{"formula": "LiCuPaS3", "sg": "P2_1/m", "xc": "HSE06", "max. abs. magnetic moment per Pa atom (within atomic spheres) [μ_B]": 0.86}
{"formula": "BaCuTeF", "sg": "P4/nmm", "xc": "HSE06+SOC", "intrinsic a-axis thermopower at 900 K [uV/K]": -315, "intrinsic c-axis thermopower at 900 K [uV/K]": -1073}
{"formula": "alpha-HgS", "case": "under biaxial strain of +1% in the (0001) plane", "xc": "rev-vdW-DF2", "lowest zone-center optical phonon frequency (negative if imaginary) [cm⁻¹]": 36.65}
{"formula": "Sr2Zr3O8", "sg": "C2/m", "case": "electrons", "xc": "r2SCAN+SOC", "Seebeck coefficient S at room temperature and doping concentration 1e+18 cm⁻³ [uV/K]": -549, "Seebeck coefficient S at room temperature and doping concentration 1e+19 cm⁻³ [uV/K]": -353, "Seebeck coefficient S at room temperature and doping concentration 1e+20 cm⁻³ [uV/K]": -169, "Seebeck coefficient S at room temperature and doping concentration 1e+21 cm⁻³ [uV/K]": -54}
{"formula": "Cs2TlLaO4", "sg": "I-4", "xc": "r2SCAN+rVV10", "average QTAIM atomic volume of Cs [Å^3]": 34.0, "average QTAIM atomic volume of Tl [Å^3]": 21.0, "average QTAIM atomic volume of La [Å^3]": 22.5, "average QTAIM atomic volume of O [Å^3]": 18.1}
{"formula": "SrAuO2", "sg": "C2/m", "xc": "full matrix elements in PBEsol, on HSE06's bands", "electron mobility calculated with full electron–phonon matrix elements [cm²/Vs]": 34}
{"formula": "Zr0.47Si0.29Y0.24O1.88 glass", "xc": "r2SCAN+rVV10", "remark": "a learned potential made the glass", "electronic dielectric constant": 3.72, "static dielectric constant κ": 15.7}
{"formula": "Ti2Mo2Ru", "sg": "I4/mmm", "case": "(110) slab, outermost layer Ti2Mo2Ru, subsurface Ti2Mo2Ru", "xc": "r²SCAN", "E_surf [J m-2]": 2.72}
{"formula": "SrBr2·6H2O", "sg": "P321", "xc": "r2SCAN and r2SCAN+rVV10", "remark": "signs depend on the cell's orientation", "linear electrooptic coefficient r11 (electronic only) [pm/V]": -0.21, "linear electrooptic coefficient r41 (electronic only) [pm/V]": 0.00}
{"formula": "Sc2HfIn", "sg": "P4/mmm", "xc": "TPSS", "average DOS within approximately ±0.4 eV of the Fermi level [states/eV per atom]": 0.982}
{"formula": "MgMo2O2(PO4)2", "sg": "P-1", "case": "evaluated at temperature T = 300 K", "xc": "r2SCAN+U", "50% quantile of the κ_L-weighted phonon frequency distribution [cm⁻¹]": 83, "90% quantile of the κ_L-weighted phonon frequency distribution [cm⁻¹]": 210}
{"formula": "Ca2AcUO6", "sg": "R3", "xc": "r2SCAN+U", "calculated band-gap energy [eV]": 2.69}
{"formula": "CsAs4O6I", "sg": "P6/mmm", "xc": "HSE06", "calculated smallest direct band-gap energy E_g,dir [eV]": 4.20, "calculated energy gap including spin-orbit interaction [eV]": 3.54, "calculated smallest direct gap including spin–orbit coupling (SOC) [eV]": 4.12}
{"formula": "SrTa2Nb2O6", "sg": "P4/mmm", "xc": "r²SCAN", "shear elastic modulus [GPa]": 125, "modulus of elasticity in tension [GPa]": 315, "negative ratio of transverse to axial strain": 0.26, "ρ [g cm⁻³]": 8.68, "modulus of hydrostatic compression [GPa]": 215, "universal anisotropy index A^U": 0.46}
{"formula": "NdZnSn", "sg": "P6_3/mmc", "xc": "r²SCAN", "DOS at E_F [per eV per atom]": 0.18}
{"formula": "Zr2Ag", "sg": "I4/mmm", "xc": "r2SCAN+rVV10", "area fraction of {001} facets in the Wulff shape [%]": 12}